DFT results

Q: What does r²SCAN+U+rVV10 give for trigonal RbPbMn2Cl8 (rubidium lead manganese chloride) (space group P-3)?
A: The saturation magnetization is 0.31 T.

Task: estimate the r²SCAN with HSE06 band edges result for N on O's site in Al2SiO5 (space group Pnnm) (site 4g at 0.42 0.64 0) (remark: further charges may be stable).
Answer: emission FWHM at 300 K for electron capture in charge state 0 0.86 eV

Q: What does r²SCAN+U+rVV10 give for Mg2VI6 (space group P-31m)?
A: The V-projected spin moment magnitude from a calculation with spin-orbit coupling is 2.69 μB.

Task: estimate the LAK result for orthorhombic ordered Ge1.5Si0.5C (space group Imm2) (remark: doubtful: it includes the strain energy of another functional's geometry).
Answer: formation energy 1.0 eV/atom

Q: What does r²SCAN-L give for cubic intermetallic Mg2AuCu (space group Fm-3m)?
A: The atomic volume is 16 Å³ per atom.

Task: estimate the r²SCAN+rVV10 with HSE06 band edges result for a film of SrCaGe(001) [Pnma] on La2O2Te(101) [I4/mmm].
Answer: Ev(film) - Ev(substrate) 1.73 eV and Ec(film) - Ec(substrate) -0.03 eV

Q: What does r²SCAN+rVV10 with HSE06 band edges give for a film of Ag3PO4(110) [P-43n] on BAs(110) [F-43m]?
A: The Ev(film) - Ev(substrate) is -1.48 eV and the Ec(film) - Ec(substrate) is -1.47 eV.

Task: estimate the DFT-r2SCAN result for EuSiF6 (space group R-3m).
Answer: computed minimum vertical gap between the valence and conduction bands 2.26 eV

Q: What does r²SCAN+rVV10 give for an amorphous solid of 21.0% Se, 79.0% Te by atoms (remark: a learned potential made the glass; its conductivities tend to be high)?
A: The κ_min (Cahill-Pohl, 300 K) is 0.22 W/(m K), the high-T Cahill-Watson-Pohl minimum thermal conductivity is 0.23 W/(m K), the longitudinal speed of sound is 2.11 km s⁻¹ and the transverse speed of sound is 1.11 km s⁻¹.

Task: estimate the DFT-r2SCAN result for Sc2TiAuN (space group P4/mmm).
Answer: volume-normalised absorption cross-section of a small spherical particle in water over 400–700 nm 17 μm²/μm³ and volume-normalised absorption cross-section of a small spherical particle in water over 700–1350 nm 5.8 μm²/μm³

Q: What does DFT-r2SCAN give for cubic thorium monophosphide (space group Fm-3m)?
A: The TDDFT absorption depth at 30.4 nm is 20.8 nm, the TDDFT absorption depth at 58.4 nm is 17.2 nm, the TD-DFT reflectivity R at λ = 30.4 nm is 1.65 % and the TD-DFT reflectivity R at λ = 58.4 nm is 3.3 %.

Task: estimate the r²SCAN + spin-orbit coupling result for orthorhombic germanous oxide (space group Pmn2_1).
Answer: σ/τ at zero doping and T = 600 K 4.7e-05 ×10¹⁸ per Ω m s and σ/τ at zero doping and T = 900 K 0.0051 ×10¹⁸ per Ω m s